Computed values

Formula & Symmetry & System & Functional & Remark & Result & measured \\
\hline
Cd2GeP4 & Pnma & electrons & r2SCAN + spin-orbit coupling & The undoped crystal's own electrons and holes change the coefficient by 10 μV/K or more up to 10¹⁸ per cm³ at 900 K, and the second set's often at heavier doping and lower temperature too. Those values hang on the gap, and on giving electrons and holes the same relaxation time. r2SCAN usually makes a gap too narrow. HSE06 gives these bands a gap of 1.26 eV & thermopower S with 1e+18 carriers/cm³ at 900 K -439 uV/K; thermopower S with 1e+19 carriers/cm³ at 900 K -445 uV/K; thermopower S with 1e+20 carriers/cm³ at 900 K -254 uV/K; thermopower S with 1e+21 carriers/cm³ at 900 K -88 uV/K & - \\
cubic VH$_2$(110) on tetragonal GeO$_2$(110) & - & - & r2SCAN+rVV10 & - & smallest cross-interface atomic separation 1.94 Å; dipole potential step across the interface -2.42 eV & - \\
Ca$_2$ZrSnS$_6$ & P2$_1$/c, monoclinic & (001) in-plane biaxial strain of +0.8% & r2SCAN & - & unit cell dimension a 6.638 Å; unit-cell edge length b 7.091 Å; unit-cell edge length c 11.60 Å; ρ 3.563 g/cc; ⟨d$_{NN}$⟩ 2.609 Å; shortest Zr nearest-neighbour distance 2.554 Å & - \\
NbMo$_4$ & I4/m, tetragonal & - & PBEsol+DMFT & - & largest long-lived d-shell local moment in the paramagnetic state 0.088 μ_B; largest equal-time local magnetic moment of any d shell 1.752 μ_B; quasiparticle mass renormalization 1.095 & - \\
C$_7$H$_6$N$_2$O$_8$ & C2, monoclinic & - & HSE06 & - & calculated energy band gap 3.30 eV & - \\
B2 FeCo & Pm$\bar{3}$m, cubic & - & OFR2 & - & ρ 8.56 g/cc; total DOS at the Fermi energy 0.63 per eV per atom & density 8.2 g/cm³ (wairauite) \\
CaAl$_2$O$_4$ & P2$_1$/m, monoclinic & at 600 kelvin & r2SCAN & - & phonon frequency at which cumulative κ$_{lat}$ reaches 50% of the total 123 cm-1; phonon frequency at which cumulative κ$_{lat}$ reaches 90% of the total 432 cm-1 & - \\
InSbSe$_3$ & - & neutral vacancy on the selenium sublattice (VSe) (next to 1 In and 2 Sb) in a sheet, simulation box of 20 atoms & HSE06 & - & conduction band minimum below the vacuum level 4.64 eV & - \\
Ba$_3$Ge$_6$O$_9$N$_4$ & P3, trigonal & - & r2SCAN & - & average on-site IFC (Ba) 78 N/m; average on-site IFC (Ge) 545 N/m; average on-site IFC (O) 232 N/m; average on-site IFC (N) 374 N/m & - \\
ordered W$_{0.5}$Mo$_{0.5}$O$_3$ & Amm2, orthorhombic & free holes & HSE06 + spin-orbit coupling & - & thermopower S with 1e+18 carriers/cm³ at 300 K 723 uV/K; thermopower S with 1e+19 carriers/cm³ at 300 K 524 uV/K; thermopower S with 1e+20 carriers/cm³ at 300 K 326 uV/K; thermopower S with 1e+21 carriers/cm³ at 300 K 131 uV/K & - \\
rhombohedral perovskite BiAlO$_3$ & - & mobile electrons & PBEsol on HSE06 bands + spin-orbit coupling & The mobility isn't shown to be converged with the carriers' mesh of wavevectors; The power factor isn't converged with the carriers' mesh of wavevectors & carrier drift mobility in the a direction at 300 K 73 cm²/Vs; carrier drift mobility in the c direction at 300 K 69 cm²/Vs & - \\
Dy2O3 & R-3c & (10-14) surface & r2SCAN & - & γ$_{surf}$ 1.47 J/m² & - \\
YBiSn2O7 & Imma & electrons & HSE06 + spin-orbit coupling & - & maximum power factor divided by relaxation time at 300 K with a Seebeck coefficient magnitude of at least 100 μV/K 3.2 ×10¹⁰ W/(m K² s) & - \\
AgHg$_2$InSe$_4$ & Cm, monoclinic & mobile electrons & HSE06 + spin-orbit coupling & - & thermopower S with 1e+18 carriers/cm³ at 300 K -139 uV/K; thermopower S with 1e+19 carriers/cm³ at 300 K -49 uV/K & - \\
vacancy-ordered double perovskite Rb2SnBr6 & Fm-3m & holes & r2SCAN + spin-orbit coupling & - & thermopower S with 1e+18 carriers/cm³ at 900 K 769 uV/K; thermopower S with 1e+19 carriers/cm³ at 900 K 572 uV/K; thermopower S with 1e+20 carriers/cm³ at 900 K 374 uV/K; thermopower S with 1e+21 carriers/cm³ at 900 K 182 uV/K & - \\
Tl2CaMgCl6 & C2/m & - & r2SCAN + spin-orbit coupling & - & bandgap (r2SCAN, SOC included) 4.13 eV & - \\
Ca$_2$Pt$_3$GaGe$_4$ & P$\bar{4}$m2, tetragonal & - & r2SCAN & - & magnitude of the Ga quadrupole coupling constant 22.0 MHz; highest Ga NQR frequency 11.0 MHz & - \\
La$_4$NiRh$_3$ & Pmm2, orthorhombic & - & r2SCAN & - & average volume per atom 23.5 Å3/atom & - \\
Be$_5$Si$_2$N$_6$ & P2$_1$2$_1$2, orthorhombic & - & MPB, on r2SCAN with the gap of HSE06 & - & shortest wavelength with anomalous dispersion in a waveguide 477 nm & - \\
Sc2IrPd & P4/mmm & - & r2SCAN & - & mean Bader effective charge Q$_B$ of Sc 1.62 e; mean Bader effective charge Q$_B$ of Ir -1.82 e; mean Bader effective charge Q$_B$ of Pd -1.42 e & - \\
Rb$_2$Ag$_2$F$_7$ & P$\bar{1}$, triclinic & - & r2SCAN & - & closest Ag–F contact distance 1.97 Å; closest Rb–F contact distance 2.80 Å & - \\
ScHfPSe & R3m, rhombohedral & - & r2SCAN & - & shear elastic modulus 60.2 GPa; Young's modulus E 152 GPa; Poisson's ratio 0.26; ρ 7.16 g/cc; B 106 GPa; elastic anisotropy index Aᵁ 0.31 & - \\
Sr8PdAu2 & C2/m & - & r2SCAN & - & mean Bader effective charge Q$_B$ of Sr 0.96 e; mean Bader effective charge Q$_B$ of Pd -2.63 e; mean Bader effective charge Q$_B$ of Au -2.52 e & - \\
Sc2SnAs & Cmcm & - & r2SCAN & - & mean Bader effective charge Q$_B$ of Sc 1.56 e; mean Bader effective charge Q$_B$ of Sn -1.33 e; mean Bader effective charge Q$_B$ of As -1.78 e & - \\